In the lab, WS2 (P63/mmc) shows a bulk modulus of 61 GPa. With GFN1-xTB (tight binding), we obtain for 1T-tungsten disulfide a bulk modulus of 64 GPa.

Calculations on GaHKP (space group #156) with DFT-r2SCAN yield a bulk modulus of 40 GPa.

With DFT-r2SCAN, we obtain for BaFSbZn (space group #129) a bulk modulus of 47 GPa.

With DFT-PBEsol, we obtain for Al6InN7 (space group #160) a bulk modulus of 188 GPa.